{"compound": "K2Zn2Si8O19", "space_group": "C2", "method": "r2SCAN meta-GGA", "remark": "signs depend on the cell's orientation", "second-order NLO tensor element d22 [pm/V]": -0.32, "second-order NLO tensor element d23 [pm/V]": 0.27, "second-order NLO tensor element d16 [pm/V]": 0.12, "second-order NLO tensor element d14 [pm/V]": -0.01}
{"compound": "TaNbO5", "space_group": "Cc", "method": "r2SCAN meta-GGA", "remark": "signs depend on the cell's orientation", "second-order NLO tensor element d11 [pm/V]": 15.8, "second-order NLO tensor element d33 [pm/V]": -5.72, "second-order NLO tensor element d13 [pm/V]": -4.25, "second-order NLO tensor element d12 [pm/V]": 2.58, "second-order NLO tensor element d32 [pm/V]": -2.07, "second-order NLO tensor element d31 [pm/V]": -1.69}
{"compound": "Bi2Cu2O2SeS", "space_group": "P4mm", "method": "r2SCAN meta-GGA", "remark": "signs depend on the cell's orientation", "second-order NLO tensor element d33 [pm/V]": -5.45, "second-order NLO tensor element d31 [pm/V]": 1.13}
{"compound": "BaCa2In6O12", "space_group": "P-6", "method": "r2SCAN meta-GGA", "remark": "signs depend on the cell's orientation", "second-order NLO tensor element d22 [pm/V]": -0.71, "second-order NLO tensor element d11 [pm/V]": 0.16}
{"compound": "Al2BiP", "space_group": "I-42d", "method": "r2SCAN meta-GGA", "remark": "signs depend on the cell's orientation", "second-order NLO tensor element d14 [pm/V]": -35.4}
{"compound": "CaCO3", "space_group": "P321", "method": "r2SCAN meta-GGA", "remark": "signs depend on the cell's orientation", "second-order NLO tensor element d11 [pm/V]": 0.94}
{"compound": "Na2ZnGeO4", "space_group": "Pc", "method": "r2SCAN meta-GGA", "remark": "signs depend on the cell's orientation", "second-order NLO tensor element d11 [pm/V]": -0.68, "second-order NLO tensor element d32 [pm/V]": -0.31, "second-order NLO tensor element d31 [pm/V]": 0.26, "second-order NLO tensor element d13 [pm/V]": 0.15, "second-order NLO tensor element d12 [pm/V]": -0.13, "second-order NLO tensor element d33 [pm/V]": 0.03}
{"compound": "Zn4BeS5", "space_group": "I-4m2", "method": "r2SCAN meta-GGA", "remark": "signs depend on the cell's orientation", "second-order NLO tensor element d31 [pm/V]": -7.67}